Computed values

## (01-12)-oriented Ba3W2O9 surface in #167
r2SCAN results
E_surf: 0.44 J m-2